Calculated properties

Q: What does r2SCAN+SOC give for hexagonal Ba3V2O3S4 (P6_3, #173)?
A: The spin magnetisation is 0.09 T.

Q: What does DFT-r2SCAN give for Ti4PtBi2 (I4/mcm)?
A: The calculated band gap with SOC is 0.00 eV.

Q: What does DFT-PBEsol give for tetragonal As3O4I (P4/mmm, #123) (remark: without LO-TO splitting)?
A: The highest optical phonon frequency at Γ is 523 1/cm.

Task: estimate the DFT-r2SCAN result for MgPtSn (F-43m).
Answer: magnetization M 0.00 μB per atom

Q: What does r2SCAN+rVV10 with HSE06 band edges give for P6_3/mmc CuScO2(10-10) with a Cmcm BaPdS2(110) overlayer?
A: The valence-band offset (BaPdS2 minus CuScO2) is 1.01 eV and the conduction-band offset (BaPdS2 minus CuScO2) is -1.44 eV.

Task: estimate the DFT-r2SCAN result for BaGe7P12 (R-3).
Answer: rms displacement of P along one axis at 0 K 5.0 pm, rms displacement of P along one axis at 300 K 9.0 pm, rms displacement of Ge along one axis at 0 K 4.1 pm, rms displacement of Ge along one axis at 300 K 8.7 pm, rms displacement of Ba along one axis at 0 K 5.0 pm and rms displacement of Ba along one axis at 300 K 15.4 pm

Q: What does PBE+U give for schreibersite (triiron phosphide)?
A: The local spin moment on Fe is 2.89 Bohr magnetons.
In experiments on Fe3P (I-4), the ordered moment is 1.84 μB (Fe3P type, for Fe, Fe(II) site, neutron diffraction).

Task: estimate the DFT-r2SCAN result for monoclinic Mg2Ag2Ga3 (C2/m, #12).
Answer: average atomic basin volume of magnesium from Bader analysis 7.3 Å³, average atomic basin volume of silver from Bader analysis 25.6 Å³ and average atomic basin volume of gallium from Bader analysis 21.0 Å³